ε-Ti2N [P42/mnm] was studied in DFT (r2SCAN), where its C<sub>V</sub>,m at 50 K equals 3.9 J/(mol K), its C<sub>V</sub>,m at 100 K equals 20.1 J/(mol K), its C<sub>V</sub>,m at 200 K equals 45.0 J/(mol K), its C<sub>V</sub>,m at 298 K equals 57.6 J/(mol K), its C<sub>V</sub>,m at 600 K equals 69.6 J/(mol K) and its C<sub>V</sub>,m at 1000 K equals 72.9 J/(mol K). YCo<sub>2</sub>Zn [R3m] was studied in PBEsol+DMFT, where its γ equals 42.48 mJ/(mol K²). Within r2SCAN, harmonic, Ti<sub>3</sub>CrAl<sub>2</sub> [Cmmm] is found to have a vibrational entropy S<sub>vib</sub> at 298 K (r2SCAN) of 145.2 J/(mol K), a frequency of the top phonon branch at Γ at the r2SCAN level, ignoring LO-TO splitting of 403 cm-1, a most negative vibrational frequency with the r2SCAN meta-GGA (0 if all frequencies are real) of 0 cm-1, a lowest zone-centre optical mode frequency calculated with r2SCAN (negative if imaginary) of 94 cm-1, an average phonon frequency (r2SCAN) of 245 cm-1 and a zero-point vibrational energy (ZPVE) from the r2SCAN meta-GGA of 45.5 meV/atom. Within DFT (r2SCAN), TiCuP<sub>2</sub> [P4/nmm] is found to have a distance to the convex hull of 75 meV/atom, a cohesive energy of 4.49 eV per atom, a DOS at the Fermi level of 0.35 per eV per atom, a bare Sommerfeld coefficient of 3.24 mJ/(mol K²) and a mass per unit volume of 5.30 g/cc. Within r2SCAN+rVV10, a-Hf–Sc–O–N (33.5 at.% Hf, 5.9 at.% Sc, 30.3 at.% O and 30.3 at.% N) (remark: a learned potential made the glass) is found to have a vibrational contribution to the entropy at 300 K of 2.47 k_B per atom and a phonon zero-point energy of 67.7 meV/atom. Sr<sub>3</sub>RhBi<sub>3</sub> [C2/m] was studied in r2SCAN+rVV10, where its distance to the convex hull equals 84 meV/atom, its cohesive energy equals 3.56 eV per atom, its DOS at the Fermi level equals 0.50 per eV per atom, its bare Sommerfeld coefficient equals 8.26 mJ/(mol K²), its mass per unit volume equals 7.37 g/cc and its formation energy with SOC equals -0.785 eV per atom. Within r2SCAN+rVV10, harmonic, at constant volume, Al2BiSe4 [P4/nnc] is found to have a harmonic heat capacity C<sub>V</sub> at 298 K (r2SCAN) of 160.3 J/(mol K). Within r2SCAN+rVV10, a-SiB<sub>2.292</sub>N<sub>0.875</sub> (density 2.446 g/cm³) (remark: a learned potential made the glass; the alloy has partly unmixed) is found to have a vibrational contribution to the entropy at 300 K of 1.27 k_B per atom and a phonon zero-point energy of 110 meV/atom. HgTl<sub>2</sub>O [R3m] (element: Hg) was studied in a learned potential, harmonic, on a structure that the potential relaxed and DFT didn't, where its upper-to-lower edge frequency ratio of the lowest phonon band gap (machine-learning potential, 1 if no gap) equals 1.11, its MLIP zero-point energy E<sub>ZPE</sub> equals 17.2 meV/atom, its vibrational entropy at 298 K from a machine-learning potential equals 213.6 J/(mol K), its average vibrational frequency of Hg from a machine-learning potential equals 32 cm-1 and its one-dimensional root-mean-square displacement of mercury at 298 K (MLIP) equals 0.228 angstrom. Within PBEsol+DMFT, FePtCo<sub>2</sub>Mn<sub>8</sub> [Pm] is found to have a γ of 111.94 mJ/(mol K²). A (010) slab of Pd<sub>2</sub>NiTe<sub>2</sub> [Ibam] (11.3 Å thick layer) was studied in PBEsol+DMFT, where its γ equals 7.045 mJ/(mol K²). Within DFT (r2SCAN), CaScIn<sub>2</sub> [P4/mmm] is found to have a distance to the convex hull of 83 meV/atom, a cohesive energy of 3.22 eV per atom, a DOS at the Fermi level of 0.29 per eV per atom, a bare Sommerfeld coefficient of 2.72 mJ/(mol K²) and a mass per unit volume of 5.28 g/cc. Li<sub>2</sub>BaMg(PO<sub>4</sub>)<sub>2</sub> [P-3] was studied in DFT (r2SCAN), where its C<sub>V</sub>,m at 50 K equals 27 J/(mol K), its C<sub>V</sub>,m at 100 K equals 88 J/(mol K), its C<sub>V</sub>,m at 200 K equals 181 J/(mol K), its C<sub>V</sub>,m at 298 K equals 235 J/(mol K), its C<sub>V</sub>,m at 600 K equals 307 J/(mol K) and its C<sub>V</sub>,m at 1000 K equals 332 J/(mol K). Within PBEsol+DMFT, TiSn [I4/mmm] is found to have a γ of 6.738 mJ/(mol K²). Ti3C2Ge [P63/mmc] was studied in PBEsol+DMFT, where its γ equals 5.916 mJ/(mol K²). As measured, it has a Sommerfeld coefficient of 6.42 mJ/(mol K²) (MAX phase, low-temperature heat capacity). Within DFT (r2SCAN), Pd5Al is found to have a relative formation volume ΔV<sub>f</sub>/V<sub>elements</sub> of -3.07 %, an enthalpy of formation of -274.2 kJ/mol, a signed distance to the convex hull of competing phases (negative if stable) of -31.8 kJ/mol, a modulus of elasticity in tension of 149 GPa, an incompressibility of 177 GPa and a modulus of rigidity of 55 GPa. ordered NiSe<sub>1.5</sub>S<sub>0.5</sub> [Cm] was studied in PBEsol+DMFT, where its γ equals 3.477 mJ/(mol K²). MgCu<sub>2</sub>SiS<sub>2</sub>Se<sub>2</sub> [Fmm2] was studied in DFT-PBEsol, where its lowest zone-centre optic mode frequency (negative when imaginary) equals 57.22 cm-1, its average linear thermal expansion coefficient at 300 K equals 6.516 10⁻⁶/K, its mean Gruneisen parameter ⟨γ⟩ (300 K) equals 0.778, its C<sub>p</sub> at 300 K equals 180.08 J/(mol K) and its standard entropy at 298.15 K equals 247.60 J/(mol K). Within PET-MAD, harmonic, at constant volume, on a structure that the potential relaxed and DFT didn't, HfAgSn<sub>2</sub> [P4/nmm] is found to have a harmonic vibrational heat capacity at T = 298 K using a machine-learning force field (MLFF) of 97.2 J/(mol K). CuC<sub>4</sub>N<sub>2</sub>H<sub>4</sub>Cl<sub>2</sub> [C2/m] was studied in r2SCAN+rVV10, where its vibrational entropy at 50 K equals 20 J/(mol K), its vibrational entropy at 100 K equals 58 J/(mol K), its vibrational entropy at 200 K equals 129 J/(mol K), its vibrational entropy at 298 K equals 185 J/(mol K), its vibrational entropy at 600 K equals 316 J/(mol K) and its vibrational entropy at 1000 K equals 442 J/(mol K). Within DFT (r2SCAN), Ag<sub>2</sub>SbTe [Amm2] is found to have a distance to the convex hull of 139 meV/atom, a cohesive energy of 2.58 eV per atom, a DOS at the Fermi level of 0.34 per eV per atom, a bare Sommerfeld coefficient of 3.20 mJ/(mol K²), a mass per unit volume of 8.05 g/cc and a formation energy with SOC of 0.063 eV per atom. Within PBEsol+DMFT, Co<sub>4</sub>Rh [I4/m] ((001) plane strained biaxially by +1%) is found to have a γ of 66.80 mJ/(mol K²). Within DFT (r2SCAN), CrIr<sub>8</sub> [I4/mmm] is found to have a distance to the convex hull of 33 meV/atom, a cohesive energy of 6.81 eV per atom, a DOS at the Fermi level of 0.78 per eV per atom, a bare Sommerfeld coefficient of 16.47 mJ/(mol K²), a mass per unit volume of 20.94 g/cc and a formation energy with SOC of -0.097 eV per atom. Within DFT (r2SCAN), TmCuGe [P6<sub>3</sub>/mmc] is found to have a distance to the convex hull of 12 meV/atom, a DOS at the Fermi level of 0.26 per eV per atom, a bare Sommerfeld coefficient of 1.80 mJ/(mol K²) and a mass per unit volume of 9.25 g/cc.